DFT results

crystal, symmetry, functional, result
orthorhombic AgCeO8Pa2, "F222, #22", r²SCAN, n(Pa 6d) per atom summed over filled states 1.5; barycentre of the filled part of the Pa 6d band referenced to the valence band edge Ev -4.19 eV; n(Pa 5f) per atom summed over filled states 1.4; barycentre of the filled part of the Pa 5f band referenced to the valence band edge Ev -2.59 eV; n(O 2p) per atom summed over filled states 4.6; barycentre of the filled part of the O 2p band referenced to the valence band edge Ev -2.94 eV
orthorhombic B6Mn2Sc, "Immm, #71", r²SCAN, n(Sc 3d) per atom summed over filled states 1.7; barycentre of the filled part of the Sc 3d band referenced to the Fermi energy -3.04 eV; n(Mn 3d) per atom summed over filled states 5.8; barycentre of the filled part of the Mn 3d band referenced to the Fermi energy -2.91 eV; n(B 2p) per atom summed over filled states 2.6; barycentre of the filled part of the B 2p band referenced to the Fermi energy -5.35 eV
orthorhombic Hf2In3Mg3, "Pmmm, #47", r²SCAN, n(Hf 5d) per atom summed over filled states 3.5; barycentre of the filled part of the Hf 5d band referenced to the Fermi energy -1.77 eV; n(In 5s) per atom summed over filled states 1.2; barycentre of the filled part of the In 5s band referenced to the Fermi energy -6.20 eV; n(In 5p) per atom summed over filled states 2.7; barycentre of the filled part of the In 5p band referenced to the Fermi energy -3.04 eV
rhombohedral Sc3Se8Y5, "R-3m, #166", r²SCAN, n(Y 4d) per atom summed over filled states 2.2; n(Sc 3d) per atom summed over filled states 2.0; barycentre of the filled part of the Sc 3d band referenced to the Fermi energy -3.03 eV; n(Se 4p) per atom summed over filled states 4.7; barycentre of the filled part of the Se 4p band referenced to the Fermi energy -5.31 eV